Simulation summary

DFT (r2SCAN) predicts that Ga2BaSb2O7 (R32, no. 155) has an electron mass (in the ab plane) of 0.65 m_e and an electron mass (along c) of 41 m_e.
r2SCAN+U gives CsNaFe9P6O24F2 (P-1, no. 2) an electron mass (at 16° from [01−1]) of 8.3 m_e, an electron mass (at 13° from [1−1−1]) of 9.3 m_e and an electron mass (at 8° from [110]) of 11 m_e.
r2SCAN+U predicts that tavorite-type VPO4F has an electron mass (at 22° from c) of 1.6 m_e, an electron mass (at 22° from the normal to the bc plane) of 2.7 m_e and an electron mass (along b) of 6.2 m_e.
r2SCAN+U+rVV10 predicts that Cd3CoCl8 (R-3m) has an electron mass (in the ab plane) of 32 m_e.
DFT (r2SCAN) predicts that Cu3(CO3)2(OH)2 (P21/c) has an electron mass (along b) of 5.0 m_e and an electron mass (along a) of 10 m_e.
r2SCAN+rVV10 predicts that C12H24Br8Fe3N24 (P-3) has an electron mass (along c) of 12 m_e.
r2SCAN+rVV10 predicts that TmPbTlCl6 (P-31c, no. 163) has an electron mass (in the ab plane) of 1.2 m_e and an electron mass (along c) of 3.0 m_e.
r2SCAN+rVV10 gives InGdBa3S6 (R-3c, no. 167) an electron mass (in the ab plane) of 1.7 m_e and an electron mass (along c) of 0.46 m_e.
DFT (r2SCAN) gives GaScZnO4 (Imma, no. 74) an electron mass (along b) of 0.30 m_e, an electron mass (along c) of 0.33 m_e and an electron mass (along a) of 0.34 m_e.
r2SCAN+rVV10 gives C18H9Cl2N3O3 (P-1, no. 2) an electron mass (at 6° from a) of 17 m_e.
r2SCAN+rVV10 gives Tb2LaTl3Te6 (C2/m, no. 12) an electron mass (along a) of 0.42 m_e, an electron mass (along b) of 0.58 m_e and an electron mass (normal to the ab plane) of 2.9 m_e.
DFT (r2SCAN) predicts that MgTa2O6 (Pmn21) has an electron mass (along a) of 0.57 m_e, an electron mass (along b) of 1.2 m_e and an electron mass (along c) of 1.3 m_e.